Computed values

monoclinic InGa4N5 (Cm, #8) / r2SCAN+rVV10 / directionally averaged hole effective mass (harmonic mean): 0.347 m₀
monoclinic C4H14CdCl4N2 (P21/c, #14), holes / HSE06 + SOC / thermopower at 900 K for a doping level of 1e+18 cm⁻³: 777 μV/K / thermopower at 900 K for a doping level of 1e+19 cm⁻³: 579 μV/K / thermopower at 900 K for a doping level of 1e+20 cm⁻³: 380 μV/K / thermopower at 900 K for a doping level of 1e+21 cm⁻³: 176 μV/K
rhombohedral Sc2N (R-3m, #166) / r²SCAN / L*: 70 / a* coordinate in CIELAB color space: 2 / b* value: 20 / C* (CIELAB color): 20
orthorhombic YAl (Cmcm, #63), Al_i migration, path: the easiest / r2SCAN on a learned potential's paths / migration barrier: 0.89 eV
trigonal Ra3HfSn2O9 (P-3m1, #164) / r²SCAN / V/N: 14.7 Å^3/atom
TaCo (Pm-3m), -2% biaxial strain in the (001) plane / r2SCAN+SOC (remark: not the ground state) / D(E) averaged from about 0.2 eV below to about 0.2 eV above EF: 0.375 states/eV per atom / max. atomic spin moment ms: 1.634 Bohr magnetons / max. abs. orbital moment on a single atom: 0.089 Bohr magnetons
orthorhombic AgAlTeS (I212121, #24) / r²SCAN / Kurtz–Perry effective second-harmonic generation coefficient dKP: 9.83 pm/V / d_max for E(2ω) ∥ E(ω): 13.4 pm/V / Miller δ: 0.058 pm/V
Sc4Ga2CN (P-3m1) / r²SCAN / E_form: -1.02 eV/atom
monoclinic CuAgSn2N2O2 (Pm, #6), same cell size and shape as CuAgGe2N2O2 / r²SCAN / minimum optical phonon frequency ω_min at the Γ point (imaginary modes negative): -39.85 cm⁻¹
SrCu2Zn2 (C2/c) / r²SCAN / magnitude of the Cu quadrupole coupling constant: 24.5 MHz / highest nuclear quadrupole resonance frequency of copper: 12.3 MHz / Vzz(Zn): 6.05 ×10²¹ V/m² / EFG asymmetry (Zn): 0.96 / magnitude of the Zn quadrupole coupling constant: 17.9 MHz / highest nuclear quadrupole resonance frequency of zinc: 4.76 MHz
monoclinic RbTlAgF6 (C2, #5) / r²SCAN / Curie–Weiss temperature: 1.1 K
trigonal NiMn2Te6 (P-31m, #162) / r2SCAN+rVV10 / magnitude of the Mn quadrupole coupling constant: 8.98 MHz / highest nuclear quadrupole resonance frequency of manganese: 2.69 MHz / Vzz(Te): 12.8 ×10²¹ V/m² / EFG asymmetry (Te): 0.34
B1 ZnO, (311)-oriented surface, a half-occupied layer of O termination above Zn, from the bulk band edges / HSE / surface electron affinity (EA): 3.98 eV; vs lab value: ZnO (P63mc): surface electron affinity = 4.5 eV
orthorhombic Ba3Al2Ge2 (Immm, #71), (011)-oriented surface, Ba termination above Ge / r²SCAN / work function: 2.14 eV
triclinic Ge7Si25 (P1, #1) / r²SCAN / C44: 60.4 GPa / C55: 69.8 GPa / C66: 60.4 GPa / C14: 0.0 GPa / C15: 0.1 GPa / C16: -13.4 GPa
orthorhombic NiPdB (Pmn21, #31) / r²SCAN / compression modulus: 195 GPa
Si-terminated RuSi(111)–Ir(111) interface / r2SCAN+rVV10 (remark: this method failed its lab check) / work of separation W_sep: 4.23 J/m² / Wad (capped at 2γ_metal): 4.23 J/m² / contact angle: 63 degrees
monoclinic NiHfS2 (P21/m, #11) / r²SCAN / density: 7.41 g cm⁻³ / crystal binding energy relative to isolated atoms: 5.52 eV/atom
Ru(0001)/MoSSe monolayer (Se side down) / r2SCAN+rVV10 / ideal work of separation (unrelaxed): 1.39 J/m² / out-of-plane spacing between the 2D layer and the electrode: 2.43 Å / contact work function: 5.16 eV / vacuum level (VL) shift due to the added sheet: 0.0983 eV
orthorhombic PtAsO2F6 (Cmmm, #65) / vdW-DF2 / V/N: 14.1 Å^3/atom
monoclinic Mg3In2Sn3 (C2, #5) / r²SCAN / theoretical bandgap: 0.00 eV
Ba2Au2In3 (C2/m) / r²SCAN / unscreened intraband plasma energy: 3.82 eV / lowest bare plasma energy over all polarisations: 3.00 eV / position of the lowest plasmon resonance: 9.32 eV / quasi-static Q_LSPR (−ε1/ε2) at 633 nm: 0.57 / absorptance averaged over the solar spectrum in the opaque limit: 37 % / luminous transmittance of a 10 nm thick film: 31 %
tetragonal Cu4MnSe4 (I-42m, #121) / HSE / theoretical bandgap: 0.00 eV
triclinic Cr4Al11 (P-1, #2) / TM / D(E) averaged from about 0.4 eV below to about 0.4 eV above EF: 0.480 states/eV per atom / DOS spin polarization near EF: -27.61 % / max. atomic spin moment ms: 1.713 Bohr magnetons
orthorhombic VTiTaB3 (Imm2, #44) / GGA-PBEsol / D(E) averaged from about 0.2 eV below to about 0.2 eV above EF: 0.287 states/eV per atom
monoclinic Mg2Si5N8 (Cc, #9) / r²SCAN (remark: signs depend on the cell's orientation) / 23 component of the linear electro-optic tensor r: 0.06 pm/V / 62 component of the linear electro-optic tensor r: 0.05 pm/V / 42 component of the linear electro-optic tensor r: 0.04 pm/V / 31 component of the linear electro-optic tensor r: 0.00 pm/V
trigonal Sr2ScS3 (P-3m1, #164) / r²SCAN / unscreened intraband plasma energy: 2.83 eV / lowest bare plasma energy over all polarisations: 1.27 eV / position of the lowest plasmon resonance: 1.65 eV / onset of interband transitions: 0.83 eV / photon-energy span of the clear window above the plasmon: 0.00 eV / absorptance averaged over the solar spectrum in the opaque limit: 69 %
orthorhombic AgCuPtO4 (Imma, #74) / r²SCAN / bandwidth of the spin-wave dispersion: 190 meV
rhombohedral Mn3PO7 (R3m, #160) / SevenNet-0 (machine-learned potential) / minimum optical phonon frequency ω_min at the Γ point (imaginary modes negative): -69.70 cm⁻¹
monoclinic TlCa5Co2(SeO3)8 (C2, #5) / r2SCAN+U (remark: the magnetic order is undecided) / largest atomic magnetic moment: 2.50 Bohr magnetons / saturation magnetization: 0.11 T / E(lowest non-FM order) − E(FM): 0.0 meV per magnetic atom
triclinic In2CrSnCl6 (P-1, #2) / r2SCAN+U+rVV10 shifted to the HSE06 gap / refractive index (589 nm, 22° from c): 2.13 / refractive index at 589 nm for light polarized at 13° to b: 2.16 / refractive index at 589 nm in a direction 47° from the a axis: 2.18
orthorhombic KPbIF2 (Cmcm, #63) / r²SCAN / theoretical direct band gap: 3.85 eV / theoretical SOC-corrected band gap: 3.11 eV